Computed values

a-Sn₁₈.₉Si₉.₆In₅.₈O₆₅.₇ by r2SCAN+rVV10 (remark: a learned potential made the glass) -> high-frequency dielectric constant 3.64, static dielectric constant (electronic + ionic) 12.4
trigonal Rb₃Li₂GaF₉ in P3̄m1, #164 by DFT (r2SCAN) -> CIE L* 16, CIELAB a* (+ red, − green) -1, colour coordinate b* -5, chroma in the CIE L*a*b* colour space 5
rhombohedral SbSiTe₃ in R3̄, #148, Se_Te center, at the defect's most favorable μ limit by r2SCAN+rVV10 with HSE06 band edges -> E_f(q = 0, EF = E_VBM) 0.17 eV, E_f(q = -2, EF = E_VBM) 2.27 eV
EuMg2Ag4 in I4/mmm by DFT (PBEsol) -> R(589 nm) 72.59 %, optical constant n at 589 nm 1.294, optical extinction coefficient at a wavelength of 589 nm 3.690, optical constant n at 193 nm 0.879, optical extinction coefficient at a wavelength of 193 nm 1.388